triclinic CsZnBP2O8 (space group P-1) / r²SCAN / rms displacement at 298 K (O, a) 0.116 Å / rms displacement at 298 K (O, b) 0.120 Å / rms displacement at 298 K (O, c) 0.119 Å
orthorhombic zinc titanium oxide Zn3Ti2O7 (space group Cmc2_1) / r²SCAN / rms displacement at 298 K (O, a) 0.082 Å / rms displacement at 298 K (O, b) 0.078 Å / rms displacement at 298 K (O, c) 0.081 Å
orthorhombic yttrium cobalt germanide Y3Co2Ge3 (space group Cmcm) / r²SCAN / rms displacement at 298 K (Y, a) 0.081 Å / rms displacement at 298 K (Y, b) 0.076 Å / rms displacement at 298 K (Y, c) 0.071 Å / rms displacement at 298 K (Co, a) 0.074 Å / rms displacement at 298 K (Co, b) 0.085 Å / rms displacement at 298 K (Co, c) 0.086 Å
CsCa(NO2)3 (space group R3) / r²SCAN / rms displacement at 298 K (O, c) 0.168 Å / rms displacement at 298 K (O, perpendicular to c) 0.165 Å